Computed values

amorphous AsTe (atomic ratio As:Te = 40:60) | r2SCAN+rVV10 (remark: a learned potential made the glass; this method failed its lab check; its conductivities tend to be low) | thermal conductivity (Allen-Feldman, 100 K): 0.122 W/(m·K) | thermal conductivity (Allen-Feldman, 150 K): 0.127 W/(m·K) | thermal conductivity (Allen-Feldman, 200 K): 0.128 W/(m·K) | thermal conductivity (Allen-Feldman, 250 K): 0.129 W/(m·K) | thermal conductivity (Allen-Feldman, 400 K): 0.130 W/(m·K) | thermal conductivity (Allen-Feldman, 500 K): 0.130 W/(m·K)
amorphous ZrLaSiYO<sub>x</sub> (Zr:La:Si:Y = 39:22:20:19) | r2SCAN+rVV10 (remark: a learned potential made the glass; this method failed its lab check; its conductivities tend to be low) | thermal conductivity (Allen-Feldman, 100 K): 0.421 W/(m·K) | thermal conductivity (Allen-Feldman, 150 K): 0.575 W/(m·K) | thermal conductivity (Allen-Feldman, 200 K): 0.681 W/(m·K) | thermal conductivity (Allen-Feldman, 250 K): 0.755 W/(m·K) | thermal conductivity (Allen-Feldman, 400 K): 0.869 W/(m·K) | thermal conductivity (Allen-Feldman, 500 K): 0.903 W/(m·K)